First-principles data

La12SnSi6 in Im-3 by r2SCAN meta-GGA -> net magnetization 0.00 Bohr magnetons per atom